First-principles data

Formula & Space group & Functional & Remark & Result \\
\hline
Li2B & Cmcm & rev-vdW-DF2 & - & unit cell volume 319.0 Å³; number of atoms in the cell 24; volume per atom 13.29 Å³ \\
Al$_{2}$ZnSc$_{2}$ & P4/mbm & r2SCAN meta-GGA & - & unit cell volume 190.2 Å³; number of atoms in the cell 10 \\
half-Heusler MgLiAs & - & PET-OMAD-S (machine-learned potential) & - & unit cell volume (12 atoms) 232.8 Å³ \\
AlCuCoMn & P4mm & GGA-PBE & not the ground state & unit cell volume 50.12 Å³; number of atoms in the cell 4 \\